First-principles data

Compound; Space group; Functional; Remark; Result
LuCdF5 (lutetium cadmium fluoride); C2/c, no. 15; PBE0; -; "cell volume V (28 atoms) 472.4 Å³; volume per atom 16.87 Å³"
NbVSe4 (niobium vanadium selenide); P-6m2, no. 187; r²SCAN+rVV10; -; "cell volume V 129.8 Å³; number of formula units Z 1"
Mg7S2Te5; R3m, no. 160; DFT-r2SCAN; -; "cell volume V (hexagonal axes) 1271 Å³; number of atoms in the cell 42"
Sr2ZnPbTe4; P2/m; DFT-PBEsol; -; "cell volume V 258.4 Å³; number of atoms in the cell 8"
Co-Ag-Cu compound Co5Ag6Cu; P3m1, no. 156; MACE-MPA-0 (machine-learned potential); -; "cell volume V (12 atoms) 177.7 Å³; volume per atom 14.81 Å³"
CO2; P42/mnm; r²SCAN+D3(BJ); -; cell volume V (Z = 2) 81.20 Å³
Na2LiLu3S6 (sodium lithium lutetium sulfide); C2/m, no. 12; vdW-DF-C09; -; "cell volume V (Z = 2) 492.0 Å³; volume per atom 20.50 Å³"
SrSbO2Cl; Cmcm, no. 63; DFT-PBEsol; -; cell volume V (Z = 4) 366.8 Å³
Sc-Mg-Cu compound ScMgCu4; F-43m, no. 216; DFT-r2SCAN; -; cell volume V (24 atoms) 343.2 Å³
Ba-Mg-Ag compound BaMgAg2; R-3m, no. 166; DFT (LDA); -; "cell volume V (hexagonal axes) 315.5 Å³; number of atoms in the cell 12; volume per atom 26.29 Å³"
Na3AgO (sodium silver oxide); Pm-3m, no. 221; DFT-PBE; -; cell volume V (5 atoms) 101.6 Å³
Bi2InSbTe6; Pm, no. 6; MACE-MPA-0+D3(BJ) (machine-learned potential); -; "cell volume V 323.2 Å³; number of atoms in the cell 10"
NiThO3; Pnma; r²SCAN+U; -; "cell volume V 243.0 Å³; number of atoms in the cell 20; volume per atom 12.15 Å³"
NaScS2 (sodium scandium sulfide); P3m1, no. 156; vdW-DF2; -; "cell volume V 170.5 Å³; number of atoms in the cell 8"
Rb2LuCl5; C2/m; DFT-PBE; -; cell volume V (32 atoms) 1126 Å³
MgB2C2; P-3m1, no. 164; DFT-r2SCAN; -; cell volume V (5 atoms) 36.85 Å³
Cs2MgBr4; I4/mmm; r²SCAN+rVV10; -; "cell volume V 502.2 Å³; number of atoms in the cell 14; volume per atom 35.87 Å³"
ZrTaNb2N4 (zirconium tantalum niobium nitride); Pmm2, no. 25; DFT-r2SCAN; -; "cell volume V 87.58 Å³; number of formula units Z 1"
Ba-Ni-Pd compound Ba3NiPd5; Imm2, no. 44; DFT-PBEsol; -; cell volume V (Z = 4) 720.0 Å³
Au-Cu-In compound AuCu4In; F-43m, no. 216; DFT-r2SCAN; -; "cell volume V 336.7 Å³; number of atoms in the cell 24"
Li5NbO5 (lithium niobium oxide); C2/m, no. 12; DFT-PBEsol; -; cell volume V (Z = 2) 211.2 Å³
ScPS2; C2/c, no. 15; PET-OMAD-S (machine-learned potential); -; cell volume V (Z = 4) 304.1 Å³
In5Sb4Bi; Cm, no. 8; DFT (LDA); -; cell volume V (20 atoms) 686.8 Å³
Br4I3Cl; Imm2; DFT (LDA); -; cell volume V (16 atoms) 494.5 Å³
GeSnO3; Amm2, no. 38; MACE-MPA-0 (machine-learned potential); -; cell volume V (10 atoms) 139.1 Å³
perovskite caesium calcium chloride; -; SevenNet-0 (machine-learned potential); -; cell volume V (5 atoms) 163.4 Å³
Th-Au-Al compound Th2Au2Al; P4/mbm, no. 127; DFT-r2SCAN; -; "cell volume V 243.7 Å³; number of formula units Z 2; volume per atom 24.37 Å³"
La12Mn3Al4Se28 (lanthanum manganese aluminum selenide); P1, no. 1; r²SCAN+rVV10; -; cell volume V (47 atoms) 1222 Å³
NaAlSi (sodium aluminum silicide); P4/nmm, no. 129; DFT-PBEsol; -; "cell volume V 122.9 Å³; number of atoms in the cell 6"
Mg-Co-Al compound Mg3Co4Al8; Fm-3m, no. 225; DFT-r2SCAN; -; cell volume V (120 atoms) 1696 Å³
H2FeO2; C2/m, no. 12; rev-vdW-DF2; not the ground state; "cell volume V 81.75 Å³; number of atoms in the cell 10"
Na4CuO3 (sodium copper oxide); Immm, no. 71; r²SCAN+U; -; "cell volume V 252.5 Å³; number of formula units Z 2"